Calculated properties

According to r2SCAN + spin-orbit coupling, holes in WS2 (space group P-6m2) (remark: The undoped crystal's own electrons and holes change the coefficient by 10 μV/K or more up to 10¹⁸ per cm³ at 900 K, and the second set's often at heavier doping and lower temperature too. Those values hang on the gap, and on giving electrons and holes the same relaxation time. r2SCAN usually makes a gap too narrow. HSE06 gives these bands a gap of 1.59 eV) has a Seebeck coefficient (1e+18 cm⁻³ doping, 600 K) of 532 μV K⁻¹, a Seebeck coefficient (1e+19 cm⁻³ doping, 600 K) of 335 μV K⁻¹, a Seebeck coefficient (1e+20 cm⁻³ doping, 600 K) of 154 μV K⁻¹ and a Seebeck coefficient (1e+21 cm⁻³ doping, 600 K) of 66 μV K⁻¹. At the r2SCAN + spin-orbit coupling level, AlBa2Te4 (space group P21/m, No. 11) (remark: The undoped crystal's own electrons and holes change the coefficient by 10 μV/K or more up to 10²⁰ per cm³ at 300 K, up to 10²¹ at 600 K and up to 10²¹ at 900 K, and the second set's often at heavier doping and lower temperature too. Those values, of which some even have their sign reversed, hang on the overlap, and on giving electrons and holes the same relaxation time. r2SCAN can close a real gap. HSE06 gives these bands no gap) shows an intrinsic conductivity normalised by the scattering time τ along the axis of highest σ at 300 K of 530 ×10¹⁸ per Ω m s, an intrinsic conductivity normalised by the scattering time τ along the axis of highest σ at 600 K of 540 ×10¹⁸ per Ω m s, an intrinsic conductivity normalised by the scattering time τ along the axis of highest σ at 900 K of 530 ×10¹⁸ per Ω m s, a second-largest eigenvalue of the σ/τ tensor at zero doping and 300 K of 0.20 ×10¹⁸ per Ω m s, a second-largest eigenvalue of the σ/τ tensor at zero doping and 600 K of 0.20 ×10¹⁸ per Ω m s and a second-largest eigenvalue of the σ/τ tensor at zero doping and 900 K of 0.21 ×10¹⁸ per Ω m s. At the r2SCAN+D3(BJ) level, an AuGaMg6(100) slab (space group I4/mmm, No. 139) (9.8 Å thick film) shows a vacuum work function of 3.82 eV. At the r2SCAN level, lithium hexafluorotantalate (space group R-3, No. 148) shows a number of 5d electrons per tantalum atom in filled states of 2.0, a centre of gravity of the occupied Ta 5d states with respect to the top of the valence band of -2.70 eV, a number of 2p electrons per fluorine atom in filled states of 5.5 and a centre of gravity of the occupied F 2p states with respect to the top of the valence band of -1.24 eV. According to r2SCAN, La4ScZn5 (space group P4/mmm, No. 123) has a reflection dip wavelength λ_dip of 630 nm and a reflectance at the dip of 59 %. At the HSE06 level, an Al interstitial defect in non-crystalline Zr–O (33.3 at.% Zr and 66.7 at.% O) (remark: this method missed its lab check; a learned potential made the glass) shows a SD of vertical charge transition level from E_VBM across defect sites (q: +1 → +2) of 0.68 eV. According to ensemble Monte Carlo (on r2SCAN's valleys corrected by HSE06), Cd4KScTe6 (space group P-3m1, No. 164) (bands: hse06, direction: fastest, kelvin: 300, field: 100, length: 50) (remark: still rising where the simulation ends) has a maximum of the electron velocity–field curve of 0.46 10⁷ cm/s. According to r2SCAN, BeCrLa3S7 (space group P63, No. 173) has an average phonon frequency of the La atoms of 105 1/cm, an average phonon frequency of the Be atoms of 457 1/cm, an average phonon frequency of the Cr atoms of 224 1/cm and an average phonon frequency of the S atoms of 231 1/cm.